* FeTiO$_3$ [P$\bar{1}$, #2]: r2SCAN+U unit cell volume 106.2 Å³, number of atoms in the cell 10
* C [R$\bar{3}$m, #166]: DFT (LDA) cell volume V (hexagonal axes) 107.6 Å³, number of atoms in the cell 12
* Ti2Ir2Co2MgGa [P-4m2]: DFT (r2SCAN) unit-cell volume 109.9 Å³, number of atoms in the cell 8
* TcSi2 [Fm-3m]: DFT (r2SCAN) unit-cell volume 184.4 Å³, number of atoms in the cell 12
* Li$_2$TaPO$_6$ [R3, #146]: DFT-PBE cell volume (hexagonal axes) 299.4 Å³, number of formula units Z 3
* TaNb$_5$ [C2/m, #12]: DFT-PBEsol conventional cell volume 210.5 Å³, number of formula units Z 2
* MgTe [P6$_3$mc, #186]: DFT-PBE conventional cell volume 275.6 Å³, number of formula units Z 4
* B1 TbSb: DFT (r2SCAN) unit-cell volume 240.0 Å³, number of atoms in the cell 8
* LiLu2Ir [Fm-3m]: DFT (r2SCAN) unit cell volume 309.3 Å³, number of atoms in the cell 16, volume per atom 19.33 Å³
* MoPdGe [P4/nmm, #129]: DFT (r2SCAN) volume of the unit cell (Z = 2) 95.30 Å³
* ordered Mg$_{0.25}$Zn$_{0.75}$Te [P3m1, #156]: r2SCAN+D4 cell volume (8 atoms) 235.7 Å³
* SrAgZnGa$_2$ [I$\bar{4}$m2, #119]: DFT-PBEsol volume of the conventional unit cell 204.7 Å³, number of formula units Z 2, volume per atom 20.47 Å³
* Co$_5$Pt$_4$Ga$_3$ [C2/m, #12]: DFT (r2SCAN) volume of the conventional unit cell 315.1 Å³, number of atoms in the cell 24
* LuTiO$_3$ [P6$_3$/mmc, #194]: DFT (r2SCAN) unit-cell volume (Z = 2) 123.0 Å³
* Au$_3$AgSn$_3$ [R$\bar{3}$, #148]: DFT (r2SCAN) unit-cell volume (hexagonal axes, Z = 6) 991.3 Å³, volume per atom 23.60 Å³
* AgGaTe$_2$ [I$\bar{4}$2d, #122]: HSEsol unit cell volume 475.5 Å³, number of atoms in the cell 16